Within PET-MAD-S 1.6 (machine-learned potential), Cd1 Ge1 S2 (I4/mcm, tetragonal) (remark: doubtful: it relaxed to a cell whose proportions differ from the given one's by over 8%) is found to have a volume of the conventional unit cell of 472.8 Å³, a number of atoms in the cell of 16 and a volume per atom of 29.55 Å³.
Within r2SCAN, Co13 Sn3 (Pm-3m, cubic) is found to have a cell volume (16 atoms) of 201.3 Å³.
Within PBE, As2 Ni1 Sn1 (R3m, rhombohedral) is found to have a volume of the conventional unit cell (hexagonal axes) of 281.4 Å³ and a number of formula units Z of 3.
Ni5Pt3 (Cmmm) was studied in r2SCAN, where its unit cell volume equals 200.8 Å³, its number of formula units Z equals 2 and its volume per atom equals 12.55 Å³.
C1 Li1 N1 (P6_3mc, hexagonal) was studied in r2SCAN, where its volume of the unit cell equals 85.26 Å³, its number of formula units Z equals 2 and its volume per atom equals 14.21 Å³.
Ge3 N4 (I-43d, cubic) was studied in SevenNet-0+D3(BJ) (machine-learned potential), where its cell volume (Z = 4) equals 317.8 Å³ and its volume per atom equals 11.35 Å³.
Within r2SCAN, YLuO3 (R3c) is found to have a unit-cell volume (hexagonal axes, Z = 6) of 421.3 Å³ and a volume per atom of 14.04 Å³.
rutile (TiO2) was studied in SevenNet-0 (machine-learned potential), where its cell volume V (Z = 2) equals 64.21 Å³.
Within PBEsol, Sc2PtAgAl4 (Amm2) is found to have a cell volume V (16 atoms) of 277.0 Å³.
GaSbTe2 (R3m) was studied in r²SCAN+rVV10, where its unit cell volume (hexagonal axes) equals 373.4 Å³ and its number of formula units Z equals 3.
Within MACE-MPA-0 (machine-learned potential), C1 Ga2 Hf6 (P4/mmm, tetragonal) is found to have a cell volume V of 167.0 Å³ and a number of atoms in the cell of 9.
Within HSE06, Hg3 Mg2 Te8 Zn3 (P3m1, trigonal) is found to have a unit cell volume of 521.3 Å³ and a number of formula units Z of 1.
CeRu2Ge2 (I4/mmm) was studied in r2SCAN, where its cell volume V (10 atoms) equals 182.5 Å³ and its volume per atom equals 18.25 Å³.
Cu2 Mg1 Si1 Te4 (I-4, tetragonal) was studied in HSEsol, where its cell volume V equals 435.4 Å³ and its number of atoms in the cell equals 16.
Within PBE0, Lu1 Na1 S2 (R-3m, rhombohedral) is found to have a unit cell volume (hexagonal axes, Z = 3) of 261.7 Å³.
Hf1 O8 Ti2 Zr1 (Pm, monoclinic) was studied in MACE-MPA-0 (machine-learned potential), where its unit cell volume equals 134.4 Å³ and its number of formula units Z equals 1.
Within r2SCAN, La1 Mg1 Pd1 (P-62m, hexagonal) is found to have a cell volume V of 216.4 Å³ and a number of atoms in the cell of 9.
Al1 Co1 (R-3m, rhombohedral) was studied in PBEsol, where its cell volume V (hexagonal axes) equals 71.72 Å³, its number of atoms in the cell equals 6 and its volume per atom equals 11.95 Å³.
Within r2SCAN, Ca1 Nd4 Sb4 Te1 (I4/mmm, tetragonal) is found to have a volume of the unit cell (20 atoms) of 656.4 Å³.
Within r²SCAN+rVV10, Ti4SnSe8 (R-3m) is found to have a volume of the conventional unit cell (hexagonal axes) of 931.3 Å³, a number of formula units Z of 3 and a volume per atom of 23.88 Å³.
YNi2Si2 (I4/mmm) was studied in PBEsol, where its unit cell volume equals 145.6 Å³ and its number of formula units Z equals 2.
Ga2 Pd3 Sn1 Sr3 (Amm2, orthorhombic) was studied in r2SCAN (remark: doubtful: the cells may differ in a second way, such as a distortion that only some of them made, so their differences needn't come from the stated change), where its unit cell volume (Z = 2) equals 422.3 Å³ and its volume per atom equals 23.46 Å³.
Ag2 Br4 In1 Na1 (P2/m, monoclinic) was studied in HSE06, where its cell volume V equals 226.5 Å³ and its number of formula units Z equals 1.
R8 Si (R-3, rhombohedral) was studied in MACE-MPA-0 (machine-learned potential) (remark: doubtful: this method may have relaxed the cell to another structure than the given one), where its conventional cell volume (hexagonal axes) equals 441.8 Å³ and its number of atoms in the cell equals 24.